r²SCAN gives Cs$_2$CdMgI$_2$Br$_4$ [I4/mmm, #139] a density of 4.535 g/cm³, an average nearest-neighbour interatomic distance of 2.978 angstrom, a unit cell dimension a of 7.792 angstrom, a c-axis length of 11.77 angstrom and an average nearest-neighbor distance at the 6-coordinate Cd site of 2.859 angstrom.

r2SCAN+rVV10 with HSE06 band edges predicts that a film of B$_4$C(010) (Cm) on Zn$_2$SiO$_4$(11-20) (R-3) has a band offset VBM(film) − VBM(substrate) of 1.94 eV and a band offset CBM(film) − CBM(substrate) of 0.871 eV.